Computed values

Task: estimate the DFT-r2SCAN result for Y2Hf3Ge4 (P41212).
Answer: magnetic moment 0.25 μB per formula unit

Task: estimate the OFR2 result for CoPd5 (R32).
Answer: net moment 3.69 μB/formula unit

Task: estimate the DFT-r2SCAN result for cobalt metaborate (Imm2).
Answer: magnetic moment 0.00 μB/formula unit

Q: What does DFT-r2SCAN give for Gd2CoGa8 (P4/mmm)?
A: The magnetic moment per formula unit is 0.00 μB.